Calculated properties

Crystal & Symmetry & Method & E_hull [meV atom⁻¹] & Cohesive energy (E_coh) [eV/atom] & ρ [g/cc] \\
\hline
MoMg3N4 & C2/m, #12 & r2SCAN & 30 & 4.71 & 3.83 \\